Simulation summary

formula, symmetry, functional, result
Al5NAs2Sb2, "R3m, rhombohedral", DFT (PBEsol), "unit cell volume (hexagonal axes, 30 atoms) 679.1 Å³"
Pt2TlSe3, "P-3m1, trigonal", r2SCAN meta-GGA, unit cell volume 290.5 Å³; number of formula units Z 2
Mg2Hg2Se3Te, R3m, PET-OMAD-S (machine-learned potential), unit cell volume (hexagonal axes) 697.3 Å³; number of formula units Z 3; volume per atom 29.06 Å³
ZnHg2CdTe4, "Amm2, orthorhombic", HSE06 hybrid DFT, unit cell volume 539.1 Å³; number of atoms in the cell 16; volume per atom 33.69 Å³
In2NP, Pmc21, PBEsol+D3(BJ), unit cell volume 155.7 Å³; number of formula units Z 2; volume per atom 19.46 Å³
Ag2Ni3, R-3m, EAM (force field), "unit cell volume (hexagonal axes, Z = 3) 207.5 Å³"
Fe2Ni, Fd-3m, DFT (PBEsol), unit cell volume (Z = 8) 270.5 Å³
BiLiCl4, "C2/m, monoclinic", PBE+D3(BJ), unit cell volume (12 atoms) 304.5 Å³; volume per atom 25.37 Å³
In2Cd2AgNaS6, "Pm, monoclinic", DFT (PBEsol), unit cell volume (12 atoms) 300.4 Å³
TiZr2C3, "I4/mmm, tetragonal", PET-OMat-S (machine-learned potential), unit cell volume 146.5 Å³; number of formula units Z 2
PbAl2SrO6, "P4/mmm, tetragonal", r2SCAN meta-GGA, unit cell volume (10 atoms) 107.3 Å³
NiCl2 (nickel(II) chloride), "P2_1/c, monoclinic", optPBE-vdW, unit cell volume (Z = 2) 127.7 Å³; volume per atom 21.29 Å³
ZnSnBaSb2, "Cmc2_1, orthorhombic", DFT-LDA, unit cell volume 589.3 Å³; number of formula units Z 4
alpha-nickel(II) sulfide, -, RPBE, unit cell volume 55.01 Å³; number of atoms in the cell 4
SnMgSi2O6, "R3, rhombohedral", rev-vdW-DF2, unit cell volume (hexagonal axes) 394.7 Å³; number of atoms in the cell 30
TaGaSeCl4, C2, rVV10, unit cell volume (14 atoms) 375.0 Å³
SiSb, "P-6m2, hexagonal", r2SCAN meta-GGA, unit cell volume 131.5 Å³; number of atoms in the cell 4
ZnO (zinc oxide), "F-43m, cubic", r²SCAN+D3(BJ), unit cell volume 93.14 Å³; number of atoms in the cell 8
Ca10LiIn, P-1, HISS, unit cell volume (Z = 1) 481.5 Å³
Be2C (beryllium carbide), "Fm-3m, cubic", r2SCAN meta-GGA, unit cell volume 80.64 Å³; number of atoms in the cell 12
Sc4CuAg5, Cmmm, r2SCAN meta-GGA, unit cell volume (20 atoms) 372.2 Å³
In2Ru2La3, "Pnma, orthorhombic", r2SCAN meta-GGA, unit cell volume 697.2 Å³; number of formula units Z 4; volume per atom 24.90 Å³
Hf2C, "P-3m1, trigonal", AM05, unit cell volume 48.31 Å³; number of atoms in the cell 3
ZrNbC2, "R-3m, rhombohedral", SevenNet-l3i5 (machine-learned potential), unit cell volume (hexagonal axes) 146.6 Å³; number of atoms in the cell 12